formula & method & remark & work of separation [J m⁻²] \\
\hline
bilayer WAg2S4 & r2SCAN+rVV10 & this method failed a lab check: work of separation & 0.221 \\